Calculated properties

When Sr2Te2S5 (P-1) is calculated with r2SCAN+rVV10 shifted to the HSE06 gap, the refractive index at long wavelengths is 2.93, the electronic permittivity is 8.59, the refractive index at 589 nm is 2.77, the birefringence at long wavelengths is 1.324, the birefringence at 589 nm is 0.750 and the onset of direct absorption at 1 per μm is 1.40 eV.

We ran r2SCAN shifted to the HSE06 gap with spin–orbit coupling on CaCl4KTl (#107) and found that its refractive index at long wavelengths is 1.73, its electronic permittivity is 2.98, its refractive index at 589 nm is 1.76, its birefringence at long wavelengths is 0.046, its birefringence at 589 nm is 0.050 and its Abbe number is 28.